DFT (r2SCAN) run on monoclinic Ca2BaSi2 in P21/m finished: product of resistivity and electron mean free path along the least favourable axis = 363 ×10⁻¹⁶ Ω m²
DFT (r2SCAN) run on trigonal Al3Y9O2 in P-3m1 finished: product of resistivity and electron mean free path along the least favourable axis = 35.6 ×10⁻¹⁶ Ω m², spin polarisation of the current = 4 %